DFT results

According to DFT-r2SCAN, Sc2Zr2Co2In5 (P2/m) has an elastic stiffness constant C46 of 3.5 GPa. According to r2SCAN+U, LiFeVO4 (P4322) has a ΔHf of -2.2 eV per atom. At the DFT-r2SCAN level, Pd8Ge2Sb (C2/m) shows a N_4d(EF) of Pd in states/(eV·Pd atom) of 0.28, a N_4s(EF) of Ge in states/(eV·Ge atom) of 0.078, a N_4p(EF) of Ge in states/(eV·Ge atom) of 0.42, a N_5s(EF) of Sb in states/(eV·Sb atom) of 0.080 and a N_5p(EF) of Sb in states/(eV·Sb atom) of 0.48. At the DFT-r2SCAN level, ScRu2Sn (P4/mmm) shows an unscreened intraband plasma energy of 4.71 eV, a lowest bare plasma energy over all polarisations of 4.53 eV, a ħω of the lowest plasmon of 14.76 eV, a solar absorptance αs (opaque) of 51 %, a VLT (10 nm film) of 24 % and an energy width ΔE of the hyperbolic window of 0.00 eV. According to r2SCAN with HSE06 band edges, F_Se in Zn8TeSe7 (F-43m) (Wyckoff position 24g (0.5, 0.25, 0.25), chemical potential limit giving the lowest defect formation energy) has an energy of formation for net charge +1 with the electron chemical potential at the VBM of -0.14 eV and an energy of formation for net charge -1 with the electron chemical potential at the VBM of 3.21 eV. According to r2SCAN+rVV10 with HSE06 band edges, V_Si in Cu2BeSiTe4 (I-42m) has a number of singly occupied orbitals in the -1 charge state of 1 and a number of singly occupied orbitals in the -2 charge state of 0.00. According to r2SCAN+rVV10, the nickel monosilicide (111) [Pnma]/xenon(100) [Fm-3m] interface has a shortest interatomic distance across the interface of 2.78 Å and a potential step due to the interface dipole of 0.60 eV. According to DFT-r2SCAN, Zr2TiNi (P4/mmm) has a cell volume per atom of 18 Å3/atom.